Simulation summary

Within DFT-PBEsol, InBi2FeO6 in R3, #146 (remark: other calculations of this phase find no net moment) is found to have a net moment of 5.0 μB/formula unit.
BaNiVS3 in Cmcm was studied in DFT-r2SCAN (remark: the magnetic order is undecided), where its net moment equals 1.00 μB/formula unit.